Simulation summary

The (001) surface of YAl7N8 [Cm] (ending in YAlN2 over Al2N2, from the bulk band edges) was studied in HSE06, where its surface ionization energy equals 3.85 eV. K3Pr2HoO6 [C2/m] was studied in r2SCAN shifted to the HSE06 gap (remark: 4f levels left out), where its onset of direct absorption at 1 per μm equals 5.27 eV, its calculated onset above band gap equals 0.10 eV, its onset of direct absorption at 10 per μm equals 5.51 eV, its direct absorption at 589 nm equals 0.00 per μm and its efficiency of an ideal solar cell 0.5 μm thick by direct absorption equals 0.0 %. Mobile electrons in monoclinic InTa₃O₉ [P2₁/m, No. 11] was studied in HSE06 with spin–orbit coupling, where its highest power factor over relaxation time (with a coefficient of at least 100 microvolt per K, 300 K) equals 4.5 ×10¹⁰ W/(m K² s). orthorhombic RbK₂InBi₂ [Ibam, No. 72] was studied in r2SCAN+rVV10, where its formation energy equals -0.47 eV/atom. tetragonal MgZr₂Rh [P4mm, No. 99] was studied in WC (remark: doubtful: it includes the strain energy of another functional's geometry), where its formation energy equals -0.40 eV/atom. Within r²SCAN, CsK(NO3)2 [C2/c] is found to have an electrons per atom (filled shells, Cs 5p) of 6.0, a band centre from the valence band top (filled shells, Cs 5p) of -6.03 eV, an electrons per atom (filled shells, K 3p) of 6.0, a band centre from the valence band top (filled shells, K 3p) of -11.41 eV, an electrons per atom (filled shells, N 2p) of 1.8 and a band centre from the valence band top (filled shells, N 2p) of -7.72 eV. Au2Cr3Hf4Si3O24 [P1] was studied in r²SCAN, where its volume equals 15.5 Å³/atom. triclinic Rb₂Se₃O₇ [P1̄, No. 2] was studied in r²SCAN, where its electron effective mass equals 11.00 m_e.